First-principles data

Q: What does DFT-HSE06 give for the P_C-Cl_C complex in 4H-SiC (P63mc) (remark: Cl_C–P_C(+4) may not be converged)?
A: The E_bind (positive means attraction) for Fermi energy at the valence band edge is -1.31 eV.

Q: What does DFT-HSE06 give for the In_Sn-F_O complex in alpha-SnO (P4/nmm)?
A: The E_bind (positive means attraction) for Fermi energy at the valence band edge is 0.37 eV, the E_bind (positive means attraction) for Fermi energy at mid-gap is 0.37 eV, the E_bind (positive means attraction) for Fermi energy at the conduction band edge is 0.37 eV and the E_bind (positive means attraction) for neutral defects is 0.99 eV.

Task: estimate the PBE0 result for the V_Sn-F_O complex in rutile SnO2 (remark: F_O–v_Sn can rearrange into a lower defect; v_Sn can rearrange into a lower defect).
Answer: E_bind (positive means attraction) for F_O[+1] + V_Sn[-3] → (F_O-V_Sn)[-2] 2.49 eV

Task: estimate the PBE0 result for Y on Al's site next to a vacancy of N in wurtzite AlN (P63mc).
Answer: E_bind (positive means attraction) for Y_Al[0] + V_N[+3] → (Y_Al-V_N)[+3] 1.14 eV, E_bind (positive means attraction) for Y_Al[0] + V_N[+2] → (Y_Al-V_N)[+2] 1.14 eV, E_bind (positive means attraction) for Y_Al[0] + V_N[+1] → (Y_Al-V_N)[+1] 0.83 eV, E_bind (positive means attraction) for Y_Al[0] + V_N[0] → (Y_Al-V_N)[0] 1.32 eV, E_bind (positive means attraction) for Y_Al[0] + V_N[-1] → (Y_Al-V_N)[-1] 1.75 eV and E_bind (positive means attraction) for Y_Al[0] + V_N[-2] → (Y_Al-V_N)[-2] 1.97 eV

Q: What does PBE0 give for the V_N-C_N complex in Si2N2O (Cmc21) (remark: C_N–v_N(+1) can rearrange into a lower defect; C_N–v_N can rearrange into a lower defect; v_N can rearrange into a lower defect)?
A: The E_bind (positive means attraction) for C_N[0] + V_N[+1] → (C_N-V_N)[+1] is 0.22 eV.

Task: estimate the DFT-HSE06 result for the F_i-F_i complex in zincblende Si0.5Ge0.5 (an ordered alloy) (remark: F_i–F_i(0) can rearrange into a lower defect; F_i can rearrange into a lower defect).
Answer: E_bind (positive means attraction) for Fermi energy at mid-gap 0.81 eV, E_bind (positive means attraction) for Fermi energy at the conduction band edge -0.29 eV and E_bind (positive means attraction) for neutral defects 1.90 eV

Task: estimate the DFT-HSE06 result for the Zr_Hf-F_O complex in ferroelectric orthorhombic HfO2.
Answer: E_bind (positive means attraction) for Fermi level at the host's own trapped hole's level 0.00 eV, E_bind (positive means attraction) for Fermi energy at mid-gap 0.00 eV and E_bind (positive means attraction) for neutral defects 0.33 eV

Q: What does DFT-HSE06 give for Si on B's site next to a vacancy of N in BN (F-43m) (remark: v_N can rearrange into a lower defect)?
A: The E_bind (positive means attraction) for Fermi energy at the valence band edge is -0.61 eV, the E_bind (positive means attraction) for Fermi energy at mid-gap is 0.85 eV, the E_bind (positive means attraction) for Fermi energy at the conduction band edge is 7.35 eV and the E_bind (positive means attraction) for neutral defects is 5.47 eV.

Q: What does DFT-r2SCAN give for F on O's site next to La on Zr's site in ZrSiO4 (I41/amd) (remark: F_O–La_Zr(-2) has rearranged away from the named sites; the host may rearrange around F_O–La_Zr(-2); the host may rearrange around F_O(-1))?
A: The E_bind (positive means attraction) for F_O[-1] + La_Zr[-1] → (F_O-La_Zr)[-2] is 0.04 eV.

Q: What does DFT-r2SCAN give for Sn on C's site next to interstitial C in C (Fd-3m) (remark: Sn_C–C_i(+1) may not be converged)?
A: The E_bind (positive means attraction) for Sn_C[0] + C_i[+1] → (Sn_C-C_i)[+1] is 2.24 eV.

Task: estimate the DFT-HSE06 result for the Si_Y-Hf_Y complex in C-type Y2O3.
Answer: E_bind (positive means attraction) for Fermi level at the host's own trapped hole's level -0.26 eV, E_bind (positive means attraction) for Fermi energy at mid-gap -0.09 eV and E_bind (positive means attraction) for neutral defects 1.38 eV

Q: What does DFT-HSE06 give for the Ta_Hf-Al_Hf complex in ordered Hf0.5Zr0.5O2 (Pc) (an ordered alloy) (remark: some electrons of Al_Hf–Ta_Hf(-4) may be the host's own; Al_Hf–Ta_Hf(-4) may not be converged; some electrons of Ta_Hf(-3) may be the host's own)?
A: The E_bind (positive means attraction) for Al_Hf[-1] + Ta_Hf[-3] → (Al_Hf-Ta_Hf)[-4] is -0.22 eV.